## radium barium strontium selenide (Ra2Ba3SrSe6) (Cm)
HSE results
mean interatomic distance between strontium and its 6 nearest neighbouring atoms: 3.227 Å
mean interatomic distance between barium and its 6 nearest neighbouring atoms: 3.312 Å